Calculated properties

Q: What does DFT-PBE give for Ga2TeS [R-3m, no. 166]?
A: The unit cell volume (hexagonal axes) is 265.4 Å³ and the number of formula units Z is 3.

Q: What does RPBE give for hauerite (manganese disulfide)?
A: The volume of the unit cell (12 atoms) is 229.1 Å³ and the volume per atom is 19.09 Å³.

Task: estimate the MACE-MPA-0 (machine-learned potential) result for CoMoW [P3m1, no. 156].
Answer: conventional cell volume 42.92 Å³ and number of formula units Z 1

Q: What does r2SCAN+U give for V2Cu5O10 [P-1, no. 2]?
A: The volume of the unit cell (17 atoms) is 205.2 Å³ and the volume per atom is 12.07 Å³.

Task: estimate the DFT-PBEsol result for MgBaAsF [P4/nmm, no. 129].
Answer: cell volume (Z = 2) 180.3 Å³ and volume per atom 22.54 Å³

Task: estimate the DFT-r2SCAN result for yttrium oxyiodide (YOI) [P4/nmm, no. 129].
Answer: unit cell volume 147.9 Å³ and number of atoms in the cell 6

Q: What does r2SCAN+D3(BJ) give for C2N4O4Te3 [C2/c, no. 15]?
A: The volume of the unit cell is 911.7 Å³ and the number of atoms in the cell is 52.

Task: estimate the r2SCAN+rVV10 result for BiY4Sb3 [Pm-3m, no. 221].
Answer: cell volume V (Z = 1) 239.6 Å³ and volume per atom 29.95 Å³

Q: What does DFT-PBE give for antimony(III) oxide (Sb2O3) [F-43m, no. 216]?
A: The conventional cell volume (80 atoms) is 1235 Å³ and the volume per atom is 15.44 Å³.

Task: estimate the DFT-HSE06 result for CuW6Ta [P4/mmm, no. 123].
Answer: unit cell volume 125.9 Å³ and number of atoms in the cell 8

Q: What does DFT-r2SCAN give for dimolybdenum trisulfide (Mo2S3) [P21/m, no. 11]?
A: The volume of the conventional unit cell (10 atoms) is 167.0 Å³.

Q: What does rev-vdW-DF2 give for FeCuI4 [P2/m, no. 10]?
A: The conventional cell volume is 181.5 Å³ and the number of atoms in the cell is 6.

Q: What does r2SCAN+rVV10 give for nickel stannate (NiSnO3) [R-3, no. 148]?
A: The unit cell volume (hexagonal axes, 30 atoms) is 329.8 Å³.

Q: What does DFT-r2SCAN give for InMo2Ti3 [P4/mmm, no. 123]?
A: The volume of the unit cell (Z = 1) is 101.6 Å³.

Q: What does mBEEF give for Na2Cs2SeTe [P4mm, no. 99]?
A: The unit cell volume is 224.8 Å³ and the number of atoms in the cell is 6.

Q: What does r2SCAN+rVV10 give for lead carbonate (PbCO3) [Pmmn, no. 59]?
A: The conventional cell volume is 120.4 Å³ and the number of atoms in the cell is 10.